First-principles data

compound; space group; case; method; result
tetragonal Al2Mn; I4/mmm; -; PBEsol+DMFT at 600 K with a fixed double counting, paramagnetic; "calculated paramagnetic-phase band gap from dynamical mean-field theory 0.0 eV; DFT+DMFT mass enhancement factor 2.84; Sommerfeld coefficient γ per formula unit from DMFT 37.8 mJ/(mol K²); instantaneous local moment (DFT+DMFT) 2.358 μB; long-lived local magnetic moment (DMFT) 1.48 μB"
Ga3VO7; R3m; ion: Li, by: interstitial, directions: 1; HSE06 (on a learned potential's structures, which DFT didn't relax again where its forces were small, with any size correction from that potential's own relaxations, and in HSE06's lattice); lithium interstitial migration energy along the most favorable pathway (HSE06) 0.389 eV